* Co2RhAl3 [P-3m1]: DFT-r2SCAN unit cell volume 71.84 Å³, number of formula units Z 1
* Y2InGa2N5 [I4mm, tetragonal]: DFT-PBEsol unit cell volume 245.9 Å³, number of formula units Z 2
* La3Sc5O12 [Ia-3d]: DFT-HSE06 unit cell volume 2270 Å³, number of formula units Z 8
* W2Mo [I4/mmm]: DFT-PBEsol unit cell volume 93.33 Å³, number of atoms in the cell 6
* InGa5N6 [R3, rhombohedral]: DFT-HSE06 unit cell volume (hexagonal axes) 431.6 Å³, number of formula units Z 3
* LiHf3AlC4 [R3m, rhombohedral]: DFT-r2SCAN unit cell volume (hexagonal axes, 27 atoms) 312.7 Å³
* Pb3O2Br2 [Pnma, orthorhombic]: DFT-r2SCAN unit cell volume 733.6 Å³, number of formula units Z 4
* CsLiCl2 [P4/nmm, tetragonal]: revPBE+D3(BJ) unit cell volume 231.0 Å³, number of formula units Z 2, volume per atom 28.87 Å³
* KNaAsH [P3m1, trigonal]: DFT-HSE06 unit cell volume (Z = 1) 99.67 Å³, volume per atom 24.92 Å³
* Si3GeO8 [R-3, rhombohedral]: DFT-PBEsol unit cell volume (hexagonal axes) 276.8 Å³, number of formula units Z 3
* YOI [P4/nmm]: r2SCAN+D4 unit cell volume 143.7 Å³, number of atoms in the cell 6
* V3Cr5 [P4/mmm, tetragonal]: r2SCAN+rVV10 unit cell volume 94.77 Å³, number of formula units Z 1